With r2SCAN meta-GGA, we obtain for La₂InSn₉ intermetallic in P4/mmm a minimum indium–tin bond distance d_min of 3.35 Å, a minimum lanthanum–tin bond distance d_min of 3.35 Å and a minimum Sn–Sn interatomic distance of 3.35 Å.

With rVV10, we obtain for Mg₇Si₄O₁₄(OH)₂ in C2 a modulus of elasticity in shear (isotropic) of 87.1 GPa, a tensile modulus (isotropic) of 215 GPa and a ν_iso of 0.236.

Calculations on AgHgAsO₄ in Fdd2 with r²SCAN+rVV10 yield a B0 of 79 GPa.

Calculations on the dysprosium platinum silicide DyPt₂Si₂ in I4/mmm with r2SCAN meta-GGA yield an interband part of Im ε(ω) at a photon energy of 3 eV of 11 and an interband part of Im ε(ω) at a photon energy of 5 eV of 8.0.

Calculations on PdB₂O₄ in C2/c (on the lattice of ZnB2O4) with r²SCAN+rVV10 yield a density of states within about 0.4 eV of the Fermi energy of 0.326 states/eV per atom.

Calculations on Ga on N's site in Ca3Ga2N4 in C2/c (site 8f at 0.12 0.33 0.02) with r²SCAN with HSE06 band edges (remark: further charges may be stable) yield a trap level Et − Ev (0/-) of 1.77 eV, a trap depth Ec − Et (0/-) of 1.41 eV, a trap level Et − Ev (-/2-) of 2.62 eV and a trap depth Ec − Et (-/2-) of 0.56 eV.

With r²SCAN+rVV10, we obtain for Cs3Hg2Cl2F5 in I4/mmm a Cs 5p electron count per atom (filled states) of 6.0, a mean energy of the filled cesium 5p states measured from the valence band edge of -6.08 eV, a Hg 5d electron count per atom (filled states) of 9.9, a mean energy of the filled mercury 5d states measured from the valence band edge of -4.61 eV, a Cl 3p electron count per atom (filled states) of 5.7 and a mean energy of the filled chlorine 3p states measured from the valence band edge of -1.61 eV.

Calculations on Y₃Pd₂PtSn₃ intermetallic in P6̄2m with r2SCAN meta-GGA yield a minimum platinum–tin bond distance d_min of 2.79 Å, a minimum palladium–tin bond distance d_min of 2.82 Å and a minimum yttrium–platinum bond distance d_min of 3.03 Å.

With r2SCAN meta-GGA, we obtain for ScZn₁₂ intermetallic in I4/mmm an interband part of Im ε(ω) at a photon energy of 3 eV of 24 and an interband part of Im ε(ω) at a photon energy of 5 eV of 4.0.

Calculations on Fm-3m VH2(111) on P63/mmc V2AlC(0001) with r²SCAN+rVV10 yield a separation work of 4.68 J/m^2, a minimum distance across the interface d_min of 1.74 Å and an interfacial contact potential of -0.32 eV.

Calculations on the samarium copper germanide Sm₃Cu₄Ge₄ in Immm with r2SCAN meta-GGA yield an ε1 at 633 nm of 5.3 and an imaginary permittivity ε″ at 633 nm of 17.

With r2SCAN meta-GGA, we obtain for Sr₄ZnIn intermetallic in P4/mmm a magnitude of CQ(In) of 145 MHz and a highest NQR transition frequency for In of 24.2 MHz.

Calculations on the (1 0 0) facet of WCoPt₂ intermetallic in I4/mmm (3.8 Å film) with HSE03 yield a density of states within about 0.2 eV of the Fermi energy of 0.461 states/eV per atom, a DOS spin polarization near EF of -6.50 % and a maximum local spin moment of 2.082 μB.

Calculations on CaRhGa intermetallic in Pnma with r2SCAN meta-GGA yield an interband part of Im ε(ω) at a photon energy of 0.5 eV of 59, an interband part of Im ε(ω) at a photon energy of 0.75 eV of 40, an interband part of Im ε(ω) at a photon energy of 1 eV of 29, an interband part of Im ε(ω) at a photon energy of 1.25 eV of 24, an interband part of Im ε(ω) at a photon energy of 1.5 eV of 22 and an interband part of Im ε(ω) at a photon energy of 2 eV of 18.

With r²SCAN+D4, we obtain for LiB₂₂N₂₂ in C2/m a density of 2.34 g cm⁻³, an energy above the lowest-energy combination of other phases of 36 meV/atom and a DOS(EF) of 0.00 per eV per atom.

Calculations on Ti₅VPt₂ intermetallic in P4̄m2 with r2SCAN meta-GGA yield a ρλ along the worst axis of 29.1 ×10⁻¹⁶ Ω m².

With r2SCAN meta-GGA, we obtain for wurtzite GaAs in P6₃mc a density of 5.28 g cm⁻³, an energy above the lowest-energy combination of other phases of 11 meV/atom and a cohesive energy per atom of 3.30 eV per atom. Experimentally, GaAs (F-43m) has a density of 5.3165 g/cm³ (300 K) and a cohesive energy of 3.35 eV per atom (Born-Haber cycle).

Calculations on Sr₃AgIn₃ intermetallic in C2/m with r2SCAN meta-GGA yield a C46 of 2.7 GPa.

Calculations on the (0 0 1) facet of Hf₂Co₂Ir₂GaAl in P4̄m2 (terminated by HfGa over CoIr and, on the other side, terminated by CoIr over HfAl) with r2SCAN meta-GGA yield a surface energy averaged over both terminations of 2.56 J/m^2 and a mean direction-averaged surface stress (tensile positive) of 3.6 N/m.

Calculations on CuCoP₂O₇ in P1 with r²SCAN+U yield a convex hull distance ΔE_hull of 25 meV/atom and a density of 4.08 g cm⁻³.

Calculations on the (001) surface of NpI3 in Cmcm (ending in I over NpI, I and I) with r²SCAN+rVV10 yield an isotropic part of the surface stress tensor (positive for tension) of 0.5 N/m.

Calculations on Cu7Ge in Fm-3m (+1.5% shear strain between [110] and [001]) with r2SCAN meta-GGA yield a ρ(300 K) of 6 μΩ·cm.

Calculations on the (001) surface of CoTeO3 in Pnma (7.9 Å film) with HISS (remark: not the ground state) yield a valence band maximum below the vacuum level of 7.0 eV.

Calculations on a film of TaAs₂(100) (C2/m) on GdAlO₃(100) (Pnma) with r²SCAN+rVV10 (remark: this method failed a lab check: work of separation) yield a separation work of 1.13 J/m^2.

With r²SCAN+SOC, we obtain for the lithium magnesium mercury fluoride Li₂MgHgF₆ in R3 a hole effective mass (harmonic mean over directions) of 4.083 m₀.

With PET-MAD-S 1.6 (machine-learned potential), we obtain for TlHF₂ in R3̄m (+0.5% uniaxial strain along [0001]) a volume of 19 A^3/atom.

With r2SCAN meta-GGA, we obtain for a disordered solid solution of Sc₅Ge₁.₅Si₁.₅ in P6₃/mcm a mixing energy of -0.2 meV/atom, a regular solution parameter Ω of -0.002 eV per shared site, a density of 3.92 g cm⁻³ and a relative excess volume V^E/V_Vegard of 0.0 %.

With HSE06 hybrid DFT, we obtain for a Cu-on-Ga antisite in CuGa₃As₂Te₂ in P4̄m2 (site 1d at 0 0 0.5) (remark: further charges may be stable) a trap level Et − Ev (0/-) of 0.04 eV, a trap depth Ec − Et (0/-) of 0.90 eV, a trap level Et − Ev (-/2-) of 0.14 eV and a trap depth Ec − Et (-/2-) of 0.79 eV.

Calculations on the sodium protactinium uranium nitride Na₃Pa₃UN₈ in R3̄m with r2SCAN meta-GGA yield a minimum uranium–nitrogen bond distance d_min of 2.19 Å, a minimum protactinium–nitrogen bond distance d_min of 2.30 Å and a minimum sodium–nitrogen bond distance d_min of 2.71 Å.

With r2SCAN meta-GGA, we obtain for AgMnAtO6 in P312 a computed VBM–CBM gap of 0.0 eV.

Calculations on the indium aluminum oxide InAlO₃ in R3m (+0.5% uniaxial strain along [11-20]) with DFT (PBEsol) yield a lowest Γ-point phonon frequency excluding acoustic modes (imaginary reported as negative) of 179.5 cm-1, an average lattice thermal conductivity at 300 K of 27.10 W m-1 K-1, a lattice contribution to the thermal conductivity normal to the c axis at 300 K of 28.91 W m-1 K-1, a lattice thermal conductivity κL along c at 300 K of 23.50 W m-1 K-1 and an average lattice thermal conductivity of the isotopically pure crystal at 300 K of 27.15 W m-1 K-1.

With HSE06 hybrid DFT, we obtain for UPu2F8 in C2/m a magnitude of the largest Pu magnetic moment within atomic spheres of 4.76 μB and a magnitude of the largest U magnetic moment within atomic spheres of 2.47 μB.